DFT results

* Al2 Co1 Ga1 in Cmcm: r2SCAN+rVV10 unit cell volume (Z = 4) 219.2 Å³, volume per atom 13.70 Å³
* B3 Pd1 in P-3: DFT (r2SCAN) cell volume V 667.4 Å³, number of formula units Z 18
* 27R-SiC in R3m: r2SCAN+rVV10 conventional cell volume (hexagonal axes, 54 atoms) 556.2 Å³
* PtPd5 in P-6m2: DFT-PBEsol unit-cell volume (Z = 1) 88.14 Å³
* Co1 Cr1 Li1 O7 P1 in P1: r2SCAN+U volume of the conventional unit cell 126.3 Å³, number of atoms in the cell 11
* Sc1 Sn2 Y1 Zn2 in P63/mmc: DFT (r2SCAN) cell volume (12 atoms) 263.0 Å³
* Ag3 La1 Y2 in P4/mmm: DFT (r2SCAN) cell volume (6 atoms) 150.1 Å³
* F4 Fe1 Li1 in I41md: PBE0 unit cell volume (Z = 4) 261.4 Å³
* Rh2 W1 Zn1 in Fm-3m: DFT (r2SCAN) unit cell volume (16 atoms) 228.5 Å³
* B1 Ga2 In3 P6 in P3m1: DFT (r2SCAN) volume of the unit cell 258.6 Å³, number of atoms in the cell 12
* As1 Gd1 Pt1 in P63/mmc: DFT (r2SCAN) cell volume (Z = 4) 247.4 Å³, volume per atom 20.62 Å³
* Ag1 H6 Ir1 Pb1 in P3m1: DFT-PBEsol volume of the conventional unit cell (9 atoms) 99.31 Å³, volume per atom 11.04 Å³